DFT results

r2SCAN+rVV10 gives Cl₈Hg₃Rb₂ (C2/m) a volume of 31.1 Å³ per atom. r²SCAN gives Fe₄NiPd₃ (C2/m) a volume of 13.1 Å³ per atom. r²SCAN gives Hf₄MgN₂S₄ (P2/m) a volume of 16.3 Å³ per atom. r²SCAN gives CoFe₃ (R3̄m) a volume of 11.5 Å³ per atom. r2SCAN+rVV10 gives C₁₄H₁₂CoN₄O₅ (C2/m) a volume of 9.8 Å³ per atom. r²SCAN gives UCo2Si2 (Fmmm) (+2% biaxial strain in the (001) plane) (remark: doubtful) a volume of 15.1 Å³ per atom. MACE-MPA-0 (machine-learned potential) predicts that MgY2GaO (P4/mmm) has a volume of 19.2 Å³ per atom. r2SCAN+rVV10 gives CeCs₂S₆Sc₂ (C2/m) a volume of 28.8 Å³ per atom. GGA-PBEsol gives Cs₂ScSe₄Y (P3̄m1) (biaxial ε∥ = +1.2%, (112̄0) plane) a volume of 30.1 Å³ per atom. r²SCAN predicts that BCo₂Fe (Pnma) has a volume of 9.5 Å³ per atom. r²SCAN gives Ag₃F₈Li₃Zn (R3̄m) a volume of 11.7 Å³ per atom. r²SCAN gives CuSScSe (P3m1) a volume of 19.8 Å³ per atom. r²SCAN predicts that C₄Hf₃Ta (I4/mmm) has a volume of 12.1 Å³ per atom. GGA-PBEsol predicts that Au₂CoNi₂ (I4mm) has a volume of 13.1 Å³ per atom. r2SCAN+U+rVV10 predicts that CrF₈V (P1) has a volume of 12.8 Å³ per atom. r²SCAN predicts that HfLaP₂ (R3̄m) has a volume of 22.1 Å³ per atom.